First-principles data

Q: What does r2SCAN+rVV10 with HSE06 band edges give for a missing magnesium atom in chalcopyrite MgSnAs<sub>2</sub> (remark: further charges may be stable)?
A: The ZPL energy for electron capture by the 0 charge state is 0.74 eV and the reorganization energy for electron capture by the q = 0 defect is 1.00 eV.

Task: estimate the r2SCAN with HSE06 band edges result for a nitrogen-for-oxygen substitution in SnTe<sub>3</sub>O<sub>8</sub> [No. 206] (crystallographic site 16c, frac. coords. [0.17, 0.17, 0.17]).
Answer: ZPL energy for electron capture by the 0 charge state 3.14 eV, reorganization energy for electron capture by the q = 0 defect 1.30 eV, mean energy of the phonons coupled to electron capture by a center of charge 0 46 meV, S (Huang–Rhys, lower bound) for e⁻ capture at q = 0 28.0, classical electron capture barrier ΔE<sub>b</sub> (initial charge 0) 0.65 eV and emission peak energy for radiative electron capture in charge state 0 1.84 eV

Task: estimate the r2SCAN+rVV10 with HSE06 band edges result for an iodine-for-selenium substitution in AgBiP<sub>2</sub>Se<sub>6</sub> [No. 148] (site (0.0, 0.37, 0.63), multiplicity 18, Wyckoff letter f) (remark: further charges may be stable).
Answer: zero-phonon energy for hole capture at a centre of charge -1 1.06 eV, Franck–Condon shift for hole capture at charge -1 0.46 eV, mean phonon energy ħω for hole capture at q = -1 14 meV, lower-bound estimate of the Huang–Rhys parameter S for hole trapping in charge state -1 32.4, classical NMP hole-capture barrier (initial charge state -1) 0.20 eV and PL peak position for radiative hole capture by the -1 charge state 0.60 eV

Task: estimate the r2SCAN with HSE06 band edges result for a nitrogen-for-oxygen substitution in ZnO [No. 186] (Wyckoff site 2b, x = 1/3, y = 2/3, z = 0.96) (remark: further charges may be stable).
Answer: zero-phonon energy for hole capture at a centre of charge -1 1.65 eV, Franck–Condon shift for hole capture at charge -1 0.40 eV, mean phonon energy ħω for hole capture at q = -1 52 meV, lower-bound estimate of the Huang–Rhys parameter S for hole trapping in charge state -1 7.7, classical NMP hole-capture barrier (initial charge state -1) 0.98 eV and PL peak position for radiative hole capture by the -1 charge state 1.25 eV